formula & symmetry & case & functional & remark & result \\
\hline
Ni1 Pd1 Si1 & P-62m & electrons & r2SCAN + spin-orbit coupling & The undoped crystal's own electrons and holes change the coefficient by 10 μV/K or more up to 10²¹ per cm³ at 300 K, up to 10²¹ at 600 K and up to 10²¹ at 900 K, and the second set's often at heavier doping and lower temperature too. Those values, of which some even have their sign reversed, hang on the overlap, and on giving electrons and holes the same relaxation time & absolute Seebeck coefficient S(T = 600 K) at doping level N = 1e+18 cm⁻³ 18 μV K⁻¹; absolute Seebeck coefficient S(T = 600 K) at doping level N = 1e+19 cm⁻³ 18 μV K⁻¹; absolute Seebeck coefficient S(T = 600 K) at doping level N = 1e+20 cm⁻³ 18 μV K⁻¹; absolute Seebeck coefficient S(T = 600 K) at doping level N = 1e+21 cm⁻³ 18 μV K⁻¹ \\
As1 In1 S1 & P21/m & holes & r2SCAN + spin-orbit coupling & The undoped crystal's own electrons and holes change the coefficient by 10 μV/K or more up to 10²⁰ per cm³ at 300 K, up to 10²⁰ at 600 K and up to 10²⁰ at 900 K, and the second set's often at heavier doping and lower temperature too. Those values, of which some even have their sign reversed, hang on the overlap, and on giving electrons and holes the same relaxation time. r2SCAN can close a real gap. HSE06 gives these bands no gap & absolute Seebeck coefficient S(T = 600 K) at doping level N = 1e+21 cm⁻³ 35 μV K⁻¹ \\
cubic ZrP2O7 & Pa-3 & electrons & HSE06 + spin-orbit coupling & - & absolute Seebeck coefficient S(T = 600 K) at doping level N = 1e+18 cm⁻³ -688 μV K⁻¹; absolute Seebeck coefficient S(T = 600 K) at doping level N = 1e+19 cm⁻³ -490 μV K⁻¹; absolute Seebeck coefficient S(T = 600 K) at doping level N = 1e+20 cm⁻³ -294 μV K⁻¹; absolute Seebeck coefficient S(T = 600 K) at doping level N = 1e+21 cm⁻³ -113 μV K⁻¹ \\
chalcopyrite InGaSb2 & - & holes & r2SCAN + spin-orbit coupling & The undoped crystal's own electrons and holes change the coefficient by 10 μV/K or more up to 10¹⁸ per cm³ at 300 K, up to 10¹⁹ at 600 K and up to 10¹⁹ at 900 K, and the second set's often at heavier doping and lower temperature too. Those values, of which some even have their sign reversed, hang on the gap, and on giving electrons and holes the same relaxation time. r2SCAN usually makes a gap too narrow. HSE06 gives these bands a gap of 0.39 eV & absolute Seebeck coefficient S(T = 600 K) at doping level N = 1e+18 cm⁻³ -24 μV K⁻¹; absolute Seebeck coefficient S(T = 600 K) at doping level N = 1e+19 cm⁻³ 240 μV K⁻¹; absolute Seebeck coefficient S(T = 600 K) at doping level N = 1e+20 cm⁻³ 128 μV K⁻¹ \\